Calculated properties

Cl5CoW in R3m / r2SCAN+U+rVV10 / magnetic moment: 0.00 μB per formula unit
Ag4Sb2Sr in R-3m / r2SCAN+rVV10 / net magnetic moment: 0.00 μB per formula unit
CuO6Pt2Rh in Cmmm / r2SCAN / magnetic moment per formula unit: 1.62 μB
Al2CuO4Tl in P-6m2 / PBE / total magnetic moment: 0.17 μB/formula unit
Al3N5NiSi in P21 / r2SCAN (remark: the magnetic order is undecided) / net magnetic moment: 1.0 μB per formula unit
I4Nb3Te2 in C2/m / r2SCAN+D4 / magnetic moment per formula unit: 0.00 μB
LiBaAgSnS4 in I-4 / r2SCAN / net magnetic moment: 0.00 μB/formula unit
cubic FeLaO3 in Pm-3m / HSE06 (remark: another spin order may be lower) / magnetic moment: 5.0 μB/formula unit
La2NiS6Zn in Pc / r2SCAN+rVV10 / total spin moment per formula unit: 0.5 μB
As4Ga2GeHg in I-42m / r2SCAN+rVV10 / total spin moment per formula unit: 0.00 μB
CaCu5-type LaNi5 / r2SCAN+rVV10 / magnetic moment: 1.65 μB per formula unit
WMn22B6 in F-43m / PBE (remark: another spin order may be lower) / magnetic moment per formula unit: 16.76 μB
InO6Sc2Ti in R3 / r2SCAN (remark: another spin order may be lower) / net moment per formula unit: 1.0 μB
F8NiPd2 in C2/m / WC (remark: not the ground state; doubtful) / magnetic moment per formula unit: 2.15 μB
Ag2Br3 in P-1 / HSEsol / total magnetic moment: 0.17 μB/formula unit
Ba2F6Fe in Cmce / PBE+U / total spin moment: 0.00 μB per formula unit